film of CaSi on a-ZrO2; r²SCAN (remark: a learned potential made the glass; this method failed a lab check: effective work function on HfO₂); effective work function 3.567 eV
film of crystalline NbRu on a-ZrO2, with 2 O/nm² at the interface; r²SCAN (remark: a learned potential made the glass; this method failed its lab check); effective work function 4.036 eV
film of crystalline Pd3Pt on a-HfO2, with 7 O/nm² at the interface; r²SCAN (remark: a learned potential made the glass; this method failed its lab check); effective work function 6.551 eV
film of Mn on a-Al2O3; r²SCAN (remark: a learned potential made the glass; this method failed a lab check: effective work function on HfO₂); effective work function 4.24 eV
film of largely disordered LuPt on a-Al2O3, with 2 O/nm² at the interface; r²SCAN (remark: a learned potential made the glass; this method failed its lab check); effective work function 3.608 eV
film of Lu3Ti on a-ZrO2; r²SCAN (remark: a learned potential made the glass; this method failed a lab check: effective work function on HfO₂); effective work function 3.59 eV
film of Ru3Ti on a-Al2O3; r²SCAN (remark: a learned potential made the glass; this method failed a lab check: effective work function on HfO₂); effective work function 4.238 eV
film of largely disordered Al3Sr on a-ZrO2, with 2 O/nm² at the interface; r²SCAN (remark: a learned potential made the glass; this method failed its lab check); effective work function 3.396 eV
film of crystalline Ni on a-HfSiO4; r²SCAN (remark: a learned potential made the glass; this method failed its lab check); effective work function 4.835 eV
film of Bi3Zr on a-ZrO2; r²SCAN (remark: a learned potential made the glass; this method failed a lab check: effective work function on HfO₂); effective work function 3.900 eV
film of Bi3Ta on a-ZrO2; r²SCAN (remark: a learned potential made the glass; this method failed a lab check: effective work function on HfO₂); effective work function 4.16 eV
film of crystalline Re3Ti on a-HfSiO4, with 4.5 O/nm² at the interface; r²SCAN (remark: a learned potential made the glass; this method failed its lab check); effective work function 4.768 eV
film of V3Cr on a-ZrO2; r²SCAN (remark: a learned potential made the glass; this method failed a lab check: effective work function on HfO₂); effective work function 3.91 eV
film of Au3Lu on a-Al2O3; r²SCAN (remark: a learned potential made the glass; this method failed a lab check: effective work function on HfO₂); effective work function 4.19 eV
SrW on amorphous ZrO2; r²SCAN (remark: a learned potential made the glass; this method failed a lab check: effective work function on HfO₂); effective work function 3.564 eV
film of crystalline AlW on a-HfO2, with 2 O/nm² at the interface; r²SCAN (remark: a learned potential made the glass; this method failed its lab check); effective work function 3.765 eV
film of Rh3Bi on a-SiO2; r²SCAN (remark: a learned potential made the glass); effective work function 4.11 eV; work function of the parted electrode 4.08 eV; unrelaxed work of separation 0.077 J/m²
film of largely disordered Ta3Ca on a-HfO2, with 4.5 O/nm² at the interface; r²SCAN (remark: a learned potential made the glass; this method failed its lab check); effective work function 3.489 eV
film of Ta3Pb on a-HfO2; r²SCAN (remark: a learned potential made the glass; this method failed a lab check: effective work function on HfO₂); effective work function 4.18 eV